Measurements on unstrained BeO (P63mc) find a thermal conductivity of 2.5 W/(cm K) (approximate) and a thermal conductivity of 2.2 W/(cm K), or 220 W/(m K) (ceramic, 99.5% BeO). Measurements on unstrained BeO (bromellite, P63mc) find a thermal conductivity of 370 W/(m K) (in the basal plane). When wurtzite beryllium oxide (#186) (-0.75% uniaxial strain along [0001]) is calculated with r²SCAN, the wavenumber of the lowest-lying optical phonon at the Brillouin zone centre (negative if imaginary) is 340.7 cm-1, the Tr(κL)/3 at 300 K is 365.3 W m⁻¹ K⁻¹, the κ_lat ⊥ c at 300 K is 364.5 W m⁻¹ K⁻¹, the c-axis phonon thermal conductivity κph at T = 300 K is 366.9 W m⁻¹ K⁻¹ and the average κL at 300 K (isotopically pure) is 373.8 W m⁻¹ K⁻¹. We ran r²SCAN on Au2Ca7Rh2 (#44) and found that its stiffness coefficient c44 is 19.0 GPa, its stiffness coefficient c55 is 26.9 GPa and its stiffness coefficient c66 is 27.6 GPa. We ran r²SCAN+rVV10 on Ce3HfRb3S8 (#166) and found that its NN Hf–S separation is 2.59 angstrom, its NN Ce–S separation is 2.83 angstrom and its NN Rb–S separation is 3.32 angstrom. When Li2PtGa (F-43m) is calculated with r²SCAN, the one-dimensional r.m.s. amplitude of vibration of lithium atoms at 0 K is 0.086 angstrom, the one-dimensional r.m.s. amplitude of vibration of platinum atoms at 0 K is 0.034 angstrom and the one-dimensional r.m.s. amplitude of vibration of gallium atoms at 0 K is 0.044 angstrom. When a La monovacancy (VLa) in LaMgO6SrTa (#7) (in the growth that favours it most) is calculated with r²SCAN with HSE06 band edges, the defect formation energy at the valence band maximum (q = +3) is 2.78 eV, the defect formation energy at the valence band maximum (q = +2) is 3.03 eV, the defect formation energy at the valence band maximum (q = +1) is 3.93 eV, the defect formation energy at the valence band maximum (q = 0) is 5.51 eV, the defect formation energy at the valence band maximum (q = -1) is 6.53 eV and the defect formation energy at the valence band maximum (q = -2) is 7.33 eV. When Cs2TcI2Br4 (I4/mmm) is calculated with r²SCAN+SOC, the magnetocrystalline anisotropy K is -1.00 MJ/m³ and the magnetocrystalline anisotropy (MCA) is -2.0 meV per magnetic atom. We ran r²SCAN on B2O8Si2Sr (#62) and found that its boron electric field gradient (Vzz) is -0.41 ×10²¹ V/m², its EFG asymmetry parameter η at the B site is 0.43, its magnitude of the B quadrupole coupling constant is 0.401 MHz and its B NQR frequency ν_NQR (highest line) is 0.207 MHz. When O6PdY3 (#148) is calculated with r²SCAN shifted to the HSE06 gap, the long-wavelength limit of the optical refractive index n∞ is 2.10, the high-frequency dielectric constant is 4.42, the refractive index n (λ = 589 nm) is 2.22, the Δn(λ → ∞) is 0.001, the 589 nm birefringence is 0.027 and the photon energy hν at the 1 per micron onset of direct absorption is 2.45 eV. We ran r²SCAN on Al2Ba2F11K (#139) and found that its m*_DOS (electrons) is 0.60 m₀, its Nc at 300 K is 1.2e+19 cm⁻³, its energy separation to the next conduction band is 0.62 eV, its effective hole mass is 13 m₀, its valence-band density-of-states effective mass is 14 m₀ and its effective density of states for holes at T = 300 K is 1.3e+21 cm⁻³. We ran r²SCAN on Ca5O14Te3 (#64) and found that its hole effective mass along the a axis is 2.1 m₀, its mh* (∥ b) is 2.7 m₀ and its effective mass of holes in the c direction is 42 m₀. We ran r²SCAN+rVV10 on P63/mmc MoS2(0001) on F-43m InSb(111)A and found that its work of interfacial separation is 0.354 J/m^2, its closest atomic contact across the interface is 3.32 angstrom and its potential step due to the interface dipole is 0.426 eV. When As4Nb3Se4Ta (#5) (at 10 GPa) is calculated with OFR2, the average DOS within approximately ±0.4 eV of the Fermi level is 0.592 states/eV per atom.